| Crystal | Symmetry | System | Functional | Remark | Result |
|---|---|---|---|---|---|
| LaIr2Al3 | P6/mmm | - | DFT (r2SCAN) | - | ratio of absorption cross-section to particle volume for a small sphere suspended in water at wavelengths of 400 to 700 nm 21 μm²/μm³; ratio of absorption cross-section to particle volume for a small sphere suspended in water at wavelengths of 700 to 1350 nm 6.3 μm²/μm³ |
| YAl4N5 | R3m, No. 160 | - | DFT (r2SCAN) | - | K0 183 GPa |
| Sr3Te2Se | Immm, No. 71 | - | r²SCAN+rVV10 | - | hole effective mass along the a axis 0.32 m0; mh* (∥ c) 0.76 m0; hole effective mass along the b axis 1.1 m0 |
| Ni8Bi2P | Immm, No. 71 | - | DFT (r2SCAN) | - | atomic volume 13.4 Å³ per atom |
| Sr3Rh8B6 | Fmmm, No. 69 | - | r²SCAN + SOC | The undoped crystal's own electrons and holes change the coefficient by 10 μV/K or more up to 10²¹ per cm³ at 300 K, up to 10²¹ at 600 K and up to 10²¹ at 900 K, and the second set's often at heavier doping and lower temperature too. Those values, of which some even have their sign reversed, hang on the overlap, and on giving electrons and holes the same relaxation time. r2SCAN can close a real gap. HSE06 gives these bands no gap | thermoelectric power of the undoped crystal at 300 K 2 μV/K; thermoelectric power of the undoped crystal at 600 K 2 μV/K; thermoelectric power of the undoped crystal at 900 K 2 μV/K |
| 1T-platinum(IV) sulfide | - | - | HSE06 + SOC | - | intrinsic Seebeck coefficient along the a axis at 600 K -571 μV/K; intrinsic Seebeck coefficient along the a axis at 900 K -330 μV/K; thermopower S (undoped, c direction, 900 K) -153 μV/K |
| Ga_Si substitutional impurity at the NiSi2(001)∥Si(001) interface | - | sheet concentration of 1.69×10¹⁴ atoms/cm² | DFT (r2SCAN) | an idealized interface; this method failed its lab check | electron Schottky barrier height 0.26 eV; φB,p 0.52 eV |
| In3PO4 | P63 | - | DFT (r2SCAN) | - | average volume of indium atoms by Bader partitioning 28.2 Å^3; average volume of phosphorus atoms by Bader partitioning 2.8 Å^3; average volume of oxygen atoms by Bader partitioning 14.4 Å^3 |
| Sc2SnSb | R-3m | - | HISS | - | lowest ω_opt(Γ) (< 0 if imaginary) 109.2 cm^-1 |
| Ca5Pd6Sn | Immm | - | DFT (r2SCAN) | - | product of resistivity and electron mean free path along the least favourable axis 27.4 ×10⁻¹⁶ Ω m² |
| ZnAl2Te4(100) (I-4)/NbRuSb(100) (F-43m) | - | - | r²SCAN+rVV10 with HSE06 band edges | - | valence band offset of ZnAl2Te4 with respect to NbRuSb 0.30 eV; conduction band offset of ZnAl2Te4 with respect to NbRuSb 1.51 eV |
| Na2Li2SrP2 | R-3m, No. 166 | - | PBEsol on HSE06 bands + SOC | - | isotropic average of the electron mobility at T = 300 K 68.08 cm²/(V s); in-plane (basal) electron mobility at 300 K 58.31 cm²/(V s); 300 K electron mobility along the crystallographic c-axis 87.62 cm²/(V s); one-third of the trace of the hole mobility tensor at 300 K 25.14 cm²/(V s); hole mobility perpendicular to the c axis at 300 K 37.45 cm²/(V s); hole mobility μh along [001] at 300 K 0.525 cm²/(V s) |